1. Pt/InGaP₂ (110) contact: r2SCAN with HSE06 band edges (remark: this method failed a lab check: a barrier's change between two contacts on one III–V crystal; this method failed a lab check: a barrier's change between two nitrides or other such compounds on Si or Ge) electron barrier 0.992 eV, hole barrier 0.742 eV
2. I4₁md NbAs (001)/P6₃mc ZnO (11-20) Schottky contact: r2SCAN+rVV10 with HSE06 band edges (remark: this method failed a lab check: a barrier's change between two metals on one substrate) electron barrier -0.0314 eV, hole barrier 2.55 eV
3. HfSi on c-BN(110): r2SCAN with HSE06 band edges (remark: this method failed its lab check) electron barrier 3.54 eV, hole barrier 2.24 eV
4. Fm-3m TiN (100)/P6₃/mmc InSe (0001) Schottky contact: r2SCAN+rVV10 with HSE06 band edges (remark: this method failed a lab check: a barrier's change between two metals on one substrate) electron barrier -0.499 eV, hole barrier 1.62 eV
5. Zr3In on CdZnTe2(110): r2SCAN with HSE06 band edges (remark: this method failed its lab check) electron barrier 0.34 eV, hole barrier 1.14 eV
6. 1L MoS₂ in contact with Mo (100): r2SCAN+rVV10 with HSE06 band edges (remark: the sheet didn't stay whole; this method failed a lab check: a barrier's change between two contacts, against spectra) electron barrier 0.729 eV, hole barrier 1.349 eV
7. a-Ti₀.₇Hf₀.₃O₂/InSb: r2SCAN with hybrid band edges (remark: a learned potential made the glass; this method failed its lab check) electron barrier 1.978 eV, hole barrier 2.922 eV
8. R3m NiS (11-20)/F-43m ZnTe (110) Schottky contact: r2SCAN+rVV10 with HSE06 band edges (remark: this method failed a lab check: a barrier's change between two metals on one substrate) electron barrier 1.48 eV, hole barrier 0.56 eV
9. Ta (110) in contact with KBr (001): r2SCAN+rVV10 with HSE06 band edges electron barrier 1.77 eV
10. Fm-3m TiN (100)/P6₃/mmc LiO (10-10) Schottky contact: r2SCAN+rVV10 with HSE06 band edges (remark: this method failed a lab check: a barrier's change between two metals on one substrate) electron barrier 2.34 eV, hole barrier 2.02 eV
11. ScPd/3C-SiC (001) contact: r2SCAN with HSE06 band edges (remark: this method failed its lab check) electron barrier 0.44 eV, hole barrier 1.78 eV
12. Fm-3m VH₂ (111)/P6₃mc AlN (10-10) Schottky contact: r2SCAN+rVV10 with HSE06 band edges (remark: this method failed a lab check: a barrier's change between two metals on one substrate) electron barrier 2.77 eV, hole barrier 2.88 eV
13. Fm-3m Cu(110) on I41/a ZrGeO4(001), fit 3: r2SCAN+rVV10 with HSE06 band edges (remark: this method failed a lab check: a barrier's change between two metals on one substrate) electron barrier 1.45 eV, hole barrier 4.37 eV
14. Co (0001) in contact with CaF₂ (111): r2SCAN+rVV10 with HSE06 band edges electron barrier 3.74 eV
15. Ca5Si3 on Si(111), with segregated Al: r2SCAN with HSE06 band edges (remark: this method failed its lab check) electron barrier 0.64 eV, hole barrier 0.48 eV
16. 1L MoTe₂ in contact with Fe (110): r2SCAN+rVV10 with HSE06 band edges (remark: this method failed a lab check: a barrier's change between two contacts, against spectra) electron barrier 0.696 eV, hole barrier 0.68 eV
17. Li (110) in contact with CaF₂ (111): r2SCAN+rVV10 with HSE06 band edges electron barrier 1.78 eV
18. ZrRh₃/InP (001) contact: r2SCAN with HSE06 band edges (remark: this method failed its lab check) electron barrier 0.39 eV, hole barrier 0.95 eV
19. Sb/SiGe (001) contact: r2SCAN with HSE06 band edges (remark: this method failed a lab check: a barrier's change between two nitrides or other such compounds on Si or Ge) electron barrier 0.538 eV, hole barrier 0.497 eV
20. RhSi/InGaP₂ (001) contact: r2SCAN with HSE06 band edges (remark: this method failed a lab check: a barrier's change between two contacts on one III–V crystal; this method failed a lab check: a barrier's change between two nitrides or other such compounds on Si or Ge) electron barrier 0.890 eV, hole barrier 0.843 eV
21. ScRh/BP (110) contact: r2SCAN with HSE06 band edges (remark: this method failed its lab check) electron barrier 1.05 eV, hole barrier 0.89 eV
22. P-3m1 Sb₂Te (0001)/P6₃/mmc GaS (0001) Schottky contact: r2SCAN+rVV10 with HSE06 band edges (remark: this method failed a lab check: a barrier's change between two metals on one substrate) electron barrier 0.24 eV, hole barrier 2.04 eV
23. PdSi on Si(001), with segregated Ag: r2SCAN with HSE06 band edges (remark: this method failed its lab check) electron barrier 0.59 eV, hole barrier 0.53 eV
24. P6₃/mcm Ti₅Si₃ (10-11)/P4/mmm Ca₃BN₃ (100) Schottky contact: r2SCAN+rVV10 with HSE06 band edges (remark: this method failed a lab check: a barrier's change between two metals on one substrate) electron barrier 0.172 eV, hole barrier 1.12 eV